Computed values

Within PBEsol, BaInSi2Ge in Imm2, No. 44 is found to have a lowest optical phonon at the zone centre (negative if imaginary) of 57.29 cm⁻¹.
Within PBEsol, Rb2ZrCl2Br4 in C2/m, No. 12 (on the lattice of Rb2TiCl2Br4) is found to have a lowest optical phonon at the zone centre (negative if imaginary) of 12.32 cm⁻¹, a mean electronic relative permittivity of 3.727 and a long-wavelength refractive index (mean over directions) of 1.931.
Hg2GaAl in C2/m was studied in PBEsol, where its lowest optical phonon at the zone centre (negative if imaginary) equals 52.30 cm⁻¹.
FrCs3Cl4 in Cmmm, No. 65 was studied in PET-MAD-S 1.6 (machine-learned potential), where its lowest optical phonon at the zone centre (negative if imaginary) equals 21.18 cm⁻¹.
LiIn2BiI6 in R3 was studied in PBEsol, where its lowest optical phonon at the zone centre (negative if imaginary) equals 18.18 cm⁻¹, its mean electronic relative permittivity equals 5.909 and its long-wavelength refractive index (mean over directions) equals 2.431.
Within LDA, SrRu2Sn2 in I4/mmm, No. 139 is found to have a lowest optical phonon at the zone centre (negative if imaginary) of 57.72 cm⁻¹.
Li2PbGeSe4 in I-42m, No. 121 was studied in PBEsol, where its lowest optical phonon at the zone centre (negative if imaginary) equals 16.61 cm⁻¹, its mean electronic relative permittivity equals 9.998, its long-wavelength refractive index (mean over directions) equals 3.162 and its birefringence (extraordinary less ordinary index) equals 0.052.
Within r2SCAN, NaCuAl2Se4 in I-4, No. 82 is found to have a lowest optical phonon at the zone centre (negative if imaginary) of 55.60 cm⁻¹.
Within r2SCAN, YGaCO in R-3m, No. 166 (on the lattice of YAlCO) is found to have a lowest optical phonon at the zone centre (negative if imaginary) of 92.26 cm⁻¹.
AlHf4N4 in I4/m, No. 87 (on the lattice of ScHf4N4) was studied in r2SCAN, where its lowest optical phonon at the zone centre (negative if imaginary) equals 43.53 cm⁻¹.
Within PET-OMat-S+D3(BJ) (machine-learned potential), LaMoN3 in Pmc21, No. 26 (remark: doubtful: it relaxed to a cell whose proportions differ from the given one's by over 8%) is found to have a lowest optical phonon at the zone centre (negative if imaginary) of -122.6 cm⁻¹.
Within LDA, SrMgPCl in P3m1 is found to have a lowest optical phonon at the zone centre (negative if imaginary) of 130.7 cm⁻¹.
Within PET-MAD-S 1.6 (machine-learned potential), ordered Cd0.6Zn0.4Te in I-4m2, No. 119 is found to have a lowest optical phonon at the zone centre (negative if imaginary) of 30.91 cm⁻¹.
Experimentally, unstrained Sc2Si2O7 (C2/m) has a refractive index of 1.754 (at 589 nm, least principal value). Within PBEsol, thortveitite (Sc2Si2O7) in C2/m (-3% biaxial strain in the (100) plane) is found to have a lowest optical phonon at the zone centre (negative if imaginary) of 131.1 cm⁻¹, a mean electronic relative permittivity of 3.631 and a long-wavelength refractive index (mean over directions) of 1.906.
Within AM05, La3FeBi in R3m, No. 160 (+2% biaxial strain in the (0001) plane) is found to have a lowest optical phonon at the zone centre (negative if imaginary) of -56.17 cm⁻¹.
Mg2SnSe4 in I-42m, No. 121 was studied in PBEsol, where its lowest optical phonon at the zone centre (negative if imaginary) equals 64.31 cm⁻¹, its mean electronic relative permittivity equals 5.979, its long-wavelength refractive index (mean over directions) equals 2.445 and its birefringence (extraordinary less ordinary index) equals 0.060.